DFT results

When cubic Ba₄LaTa₃O₁₂ (Im3̄m) is calculated with r2SCAN, the minimum Ta–O interatomic distance is 1.93 Å, the minimum La–O interatomic distance is 2.29 Å and the minimum Ba–O interatomic distance is 2.99 Å.
We ran r2SCAN on Ca2YRh4Sb3 (P-4m2) and found that its imaginary dielectric function ε2 (interband only) at 3 eV is 12 and its imaginary dielectric function ε2 (interband only) at 5 eV is 6.9.
When monoclinic K₂Mn₃Br₈ (C2/m) is calculated with HSE06, the maximum magnitude of the atomic-sphere moment μ(Mn) is 4.56 μB.
When RaPb2TeSe2 (P-3m1) is calculated with r2SCAN+rVV10, the G is 24 GPa and the Young's modulus is 60 GPa.